Computed values

1. Sn<sub>3</sub>In<sub>3</sub>Au<sub>3</sub>Pd (#156): r²SCAN optical absorption per unit volume of a small spherical particle in water between 400 and 700 nm 10 μm²/μm³, optical absorption per unit volume of a small spherical particle in water between 700 and 1350 nm 2.9 μm²/μm³
2. Ni<sub>9</sub>VMg<sub>2</sub> (#123): r²SCAN optical absorption per unit volume of a small spherical particle in water between 400 and 700 nm 12 μm²/μm³, optical absorption per unit volume of a small spherical particle in water between 700 and 1350 nm 2.4 μm²/μm³